DFT results

We ran r2SCAN meta-GGA on hexagonal RaAl₁₂O₁₉ (radium aluminum oxide) [P6₃mc] and found that its total magnetic moment per formula unit is 0.00 μB.